r2SCAN predicts that tetragonal FeAlSi (I4mm) has an interband ε2 (0.5 eV) of 16, an interband ε2 (0.75 eV) of 9.1, an interband ε2 (1 eV) of 10, an interband ε2 (1.25 eV) of 11, an interband ε2 (1.5 eV) of 8.4 and an interband ε2 (2 eV) of 11.
r2SCAN predicts that orthorhombic Sc3Mg2Zr2 (Cmmm) has an interband ε2 (0.5 eV) of 69, an interband ε2 (0.75 eV) of 46, an interband ε2 (1 eV) of 37, an interband ε2 (1.25 eV) of 29, an interband ε2 (1.5 eV) of 27 and an interband ε2 (2 eV) of 20.
r2SCAN gives SrGa2 (P6/mmm) an interband ε2 (0.5 eV) of 13, an interband ε2 (0.75 eV) of 18, an interband ε2 (1 eV) of 16, an interband ε2 (1.25 eV) of 13, an interband ε2 (1.5 eV) of 15 and an interband ε2 (2 eV) of 14.
r2SCAN gives A15 Ti3Pd an interband ε2 (3 eV) of 10 and an interband ε2 (5 eV) of 9.1.
r2SCAN+rVV10 predicts that cubic Y3BBi (Pm-3m) has an interband ε2 (0.5 eV) of 14, an interband ε2 (0.75 eV) of 15, an interband ε2 (1 eV) of 18, an interband ε2 (1.25 eV) of 19, an interband ε2 (1.5 eV) of 17 and an interband ε2 (2 eV) of 14.
r2SCAN gives CaLaPtAu (Amm2) an interband ε2 (3 eV) of 13 and an interband ε2 (5 eV) of 6.8.
r2SCAN+rVV10 predicts that orthorhombic La3PS2 (Immm) has an interband ε2 (3 eV) of 4.3 and an interband ε2 (5 eV) of 5.3.
r2SCAN gives monoclinic ordered GeSe0.2S0.8 (C2/m) an interband ε2 (3 eV) of 19 and an interband ε2 (5 eV) of 5.4.
r2SCAN gives Y3RuZn (Fmmm) an interband ε2 (0.5 eV) of 69, an interband ε2 (0.75 eV) of 46, an interband ε2 (1 eV) of 36, an interband ε2 (1.25 eV) of 27, an interband ε2 (1.5 eV) of 22 and an interband ε2 (2 eV) of 18.
r2SCAN gives TiMoP2 (P-3m1) an interband ε2 (3 eV) of 14 and an interband ε2 (5 eV) of 11.
r2SCAN predicts that monoclinic Zr3ZnIn (P21/m) has an interband ε2 (0.5 eV) of 66, an interband ε2 (0.75 eV) of 51, an interband ε2 (1 eV) of 36, an interband ε2 (1.25 eV) of 28, an interband ε2 (1.5 eV) of 24 and an interband ε2 (2 eV) of 20.
r2SCAN gives La2Mg2Zn15 (R-3m) an interband ε2 (0.5 eV) of 84, an interband ε2 (0.75 eV) of 60, an interband ε2 (1 eV) of 56, an interband ε2 (1.25 eV) of 48, an interband ε2 (1.5 eV) of 39 and an interband ε2 (2 eV) of 35.